DFT results

Formula  Space group  System  Theory  Remark  Result
Zn8TeSe7  F-43m  Se on Zn's site, site 16e at 0.13 0.13 0.13  HSE06  further charges may be stable  emission FWHM at 300 K for electron capture in charge state +1 0.43 eV
pekovite (SrSi2B2O8)  -  holes in the valence band  r2SCAN+SOC  The holes are so heavy that they may hop rather than move in bands, which the calculation assumes  thermopower S with 1e+18 carriers/cm³ at 300 K 809 μV/K; thermopower S with 1e+19 carriers/cm³ at 300 K 611 μV/K; thermopower S with 1e+20 carriers/cm³ at 300 K 412 μV/K; thermopower S with 1e+21 carriers/cm³ at 300 K 213 μV/K
LiTaOsPb  No. 216  -  WC  -  elastic tensor component C44 81.76 GPa; Poisson's ratio (Voigt–Reuss–Hill average) 0.337; aggregate compressional wave velocity VP 4.145 km/s; polycrystalline shear wave velocity 2.058 km/s; θD from the mean sound velocity 271.1 K
Nb4C2BiAs  No. 187  -  r2SCAN  -  interband contribution to ε2 at 0.5 eV 65; interband contribution to ε2 at 0.75 eV 46; interband contribution to ε2 at 1 eV 32; interband contribution to ε2 at 1.25 eV 40; interband contribution to ε2 at 1.5 eV 36; interband contribution to ε2 at 2 eV 22
Ti4MoCu3  No. 123  -  r2SCAN  -  electronic density of states near the Fermi level (within about 0.2 eV) 0.784 states/eV per atom; electron spin polarization in an energy window around EF 0.38 %; highest spin moment of any atom 0.758 Bohr magnetons
LaRh2Zn4  No. 136  -  r2SCAN  -  superconducting gap parameter Δ 0.020 meV; London penetration length 49 nm; SC coherence length (ξ) 5000 nm; phonon-enhanced Sommerfeld coefficient 7.9 mJ/(K² mol of formula units); Fermi-level density of states g(EF) summed over spin 0.34 per eV per atom; unscreened plasma frequency 4.8 eV
Cu2CdSiSeTe3  No. 8  -  r2SCAN  -  crystal density 5.706 g/cc; ⟨dNN⟩ 2.484 Å; lattice parameter a 8.536 Å; unit-cell parameter b 8.568 Å; c-axis lattice parameter 7.157 Å; conventional unit-cell parameter β 125.8 °
Cr0.75Ru0.25O2  No. 136  substitutionally disordered alloy  r2SCAN+U  -  mean magnitude of ms(Cr) inside atomic spheres 2.03 Bohr magnetons; mean magnitude of ms(Ru) inside atomic spheres 1.05 Bohr magnetons; mean magnitude of ms(O) inside atomic spheres 0.11 Bohr magnetons
Na3P3O6N3H3·H2O  No. 5  -  r2SCAN  -  energy above the convex hull 27 meV/atom; cohesive energy per atom 4.39 eV per atom; crystal density 2.40 g/cc
Ca3YCo8P8  P4/mmm  -  r2SCAN  -  log-log slope of magnetic moment versus volume 0.74; modulus of hydrostatic compression 107 GPa
Sr3WO6  Cc  holes  r2SCAN+SOC  The holes are so heavy that they may hop rather than move in bands, which the calculation assumes  thermopower S with 1e+18 carriers/cm³ at 300 K 736 μV/K; thermopower S with 1e+19 carriers/cm³ at 300 K 537 μV/K; thermopower S with 1e+20 carriers/cm³ at 300 K 338 μV/K; thermopower S with 1e+21 carriers/cm³ at 300 K 129 μV/K
Ta2NbMo  No. 225  -  r2SCAN  -  CIE 1976 lightness 76; a* 2; b* 0.00; CIELAB chroma C* 2
KV3Sb5  P6/mmm  -  r2SCAN+rVV10  -  plasma frequency 2.56 eV; vF,rms 4.49 ×10⁵ m/s; ρ·λ 35.0 ×10⁻¹⁶ Ω m²; minimum plasma energy ħω_p 0.84 eV; max. plasma freq. 3.07 eV; ρ0λ along the best axis 24.3 ×10⁻¹⁶ Ω m²
ordered In0.5Ga0.5PO4  No. 5  -  LDA  without LO-TO splitting  maximum zone-center phonon frequency (no LO-TO splitting) 1145 cm⁻¹
copper germanium sulfide (Cu2GeS3)  No. 44  evaluated at temperature T = 300 K  r2SCAN  -  100 × F_cubic/F_harmonic at classical thermal displacements 22; percentage contribution of four-phonon processes to the scattering of heat-carrying phonons 12; percentage contribution of tunneling to thermal conductivity 2
BaAuAlGe2  No. 107  -  r2SCAN  -  DOS at the Fermi level (SOC included) 0.31 per eV per atom